Calculated properties

Q: What does r²SCAN and r²SCAN+rVV10 give for Te2SO7 (Pmn21) (remark: signs depend on the cell's orientation)?
A: The ions' part of the Pockels coefficient (r33) is -9.25 pm/V, the ions' part of the Pockels coefficient (r23) is -5.60 pm/V, the ions' part of the Pockels coefficient (r13) is -4.81 pm/V, the ions' part of the Pockels coefficient (r42) is -2.19 pm/V and the ions' part of the Pockels coefficient (r51) is 0.77 pm/V.

Q: What does r²SCAN + SOC give for electrons in the conduction band of SrSe2 (strontium selenide) (I4/mcm) (remark: The undoped crystal's own electrons and holes change the coefficient by 10 μV/K or more up to 10¹⁸ per cm³ at 900 K, and the second set's often at heavier doping and lower temperature too. Those values hang on the gap, and on giving electrons and holes the same relaxation time. r2SCAN usually makes a gap too narrow. HSE06 gives these bands a gap of 1.47 eV)?
A: The highest power factor over relaxation time (300 K) is 32 ×10¹⁰ W/(m K² s), the highest power factor over relaxation time (600 K) is 95 ×10¹⁰ W/(m K² s) and the highest power factor over relaxation time (900 K) is 150 ×10¹⁰ W/(m K² s).

Q: What does DD-r²SCANH give for AlInO2 (aluminum indium oxide) (I4mm) (+1% uniaxial strain along [110])?
A: The calculated band gap is 4.2 eV.

Q: What does r²SCAN with HSE06 band edges give for Cu(i) in chalcopyrite CuBSe2?
A: The unpaired electrons (charge +1) is 0.00, the unpaired electrons (charge -1) is 0.00 and the unpaired electrons (charge -2) is 1.

Task: estimate the HSE06 result for TmAc2ScS6 (thulium actinium scandium sulfide) (P21/c) (remark: 4f levels left out).
Answer: calculated band gap 3.1 eV

Task: estimate the HSE06 + SOC result for holes in KBrF6 (R-3m).
Answer: Seebeck coefficient at 300 K (doping 1e+18 per cm³) 699 μV/K, Seebeck coefficient at 300 K (doping 1e+19 per cm³) 501 μV/K, Seebeck coefficient at 300 K (doping 1e+20 per cm³) 306 μV/K and Seebeck coefficient at 300 K (doping 1e+21 per cm³) 133 μV/K

Task: estimate the r²SCAN result for the La-Ir-In compound LaIrIn5 (P4/mmm).
Answer: percent change of axes for 1 percent of volume (a) 0.33 and percent change of axes for 1 percent of volume (c) 0.35

Task: estimate the r²SCAN with HSE06 band edges result for Mg(Ga) in Zn2GaPN4 (I-4) (remark: further charges may be stable).
Answer: unpaired electrons (charge 0) 1 and unpaired electrons (charge -1) 0.00

Q: What does r²SCAN give for the Ta-Nb-Ir compound Ta3Nb2Ir (Cmmm) (remark: metallic, and in good metals electrons carry most of the heat)?
A: The bulk over shear modulus is 2.48, the longitudinal sound speed is 4.83 km/s, the transverse sound speed is 2.48 km/s, the mean sound speed is 2.77 km/s, the Debye temperature is 320 K and the minimum lattice thermal conductivity is 0.82 W/(m K).

Task: estimate the r²SCAN result for the Hf-Ru-Rh compound Hf4RuRh3 (I4/mmm).
Answer: bulk modulus 192 GPa

Q: What does HSE06 + SOC give for hole carriers in YWN3 (yttrium tungsten nitride) (P21/m)?
A: The Seebeck coefficient at 300 K (doping 1e+18 per cm³) is 598 μV/K, the Seebeck coefficient at 300 K (doping 1e+19 per cm³) is 402 μV/K, the Seebeck coefficient at 300 K (doping 1e+20 per cm³) is 226 μV/K and the Seebeck coefficient at 300 K (doping 1e+21 per cm³) is 90 μV/K.

Task: estimate the PET-OMAD-S (machine-learned potential) result for the Ta-Hg compound Ta8Hg (I4/mmm).
Answer: bulk modulus 183 GPa

Q: What does r²SCAN give for Sc2TiO5 (scandium titanium oxide) (Cmcm)?
A: The net magnetic moment is 0.0 μB per atom.

Q: What does PET-OMat-S (machine-learned potential) give for the Y-Co-Cu compound Y5Co4Cu (P4/mmm)?
A: The formation energy is -0.2 eV per atom.

Task: estimate the r²SCAN result for Ca2Ir3 (Immm).
Answer: Neel temperature 317 K, mean field temperature 539 K, Curie Weiss temperature 491 K, magnon bandwidth 1020 meV and fastest magnon speed 37 km/s

Task: estimate the r²SCAN result for FeZrTe (F-43m) (at 300 K).
Answer: median free path (heat carriers) 40 nm, median speed (heat carriers) 3.1 km/s and median lifetime (heat carriers) 12 ps